Computed values

According to DFT-r2SCAN, CuGe2Sb3 [Cm] has a unit cell volume of 333.0 Å³ and a number of formula units Z of 2.

According to r2SCAN+rVV10, Y2Sc2Tl2O [No. 139] has a unit cell volume of 307.7 Å³ and a number of formula units Z of 2.

According to PET-OMAD-S+D3(BJ) (machine-learned potential), LiTiRhSn [F-43m] has a unit cell volume (16 atoms) of 231.7 Å³.

According to PET-OMat-S (machine-learned potential), Na3Au [No. 225] has a unit cell volume (Z = 4) of 401.9 Å³ and a volume per atom of 25.12 Å³.

According to DFT-PBEsol, CuAl6 [No. 69] has a unit cell volume (28 atoms) of 429.0 Å³.

According to AM05, cubic perovskite potassium nickel trifluoride has a unit cell volume (5 atoms) of 64.05 Å³.

At the PET-OMAD-S (machine-learned potential) level, rock-salt indium phosphide shows a unit cell volume of 162.9 Å³ and a number of formula units Z of 4.

According to DFT-r2SCAN, ScMg2Rh4In [P4/mmm] has a unit cell volume of 124.5 Å³ and a number of formula units Z of 1.

According to r2SCAN+rVV10, Nd2Pd3Sb4 [P4/nmm] has a unit cell volume of 418.0 Å³ and a number of formula units Z of 2.

According to DFT-r2SCAN, AgAs3S5 [No. 12] has a unit cell volume (36 atoms) of 763.9 Å³.

At the EAM (force field) level, PdPt2Ni [Pmmm] shows a unit cell volume (4 atoms) of 55.28 Å³.

At the PET-OMat-S (machine-learned potential) level, Mg2Zn3S3Se2 [No. 160] shows a unit cell volume (hexagonal axes) of 682.5 Å³ and a number of atoms in the cell of 30.